DFT results

formula, space group, theory, result
Au5ZnSb, P4/mmm, r²SCAN, Fermi-level DOS projected onto Au 5d orbitals (per eV per Au atom) 0.11; Fermi-level DOS projected onto Zn 3d orbitals (per eV per Zn atom) 0.004; Fermi-level DOS projected onto Sb 5s orbitals (per eV per Sb atom) 0.058; Fermi-level DOS projected onto Sb 5p orbitals (per eV per Sb atom) 0.67
Co2MnS4, Imma, r²SCAN, Fermi-level DOS projected onto Co 3d orbitals (per eV per Co atom) 0.51; Fermi-level DOS projected onto Mn 3d orbitals (per eV per Mn atom) 0.28; Fermi-level DOS projected onto S 3p orbitals (per eV per S atom) 0.12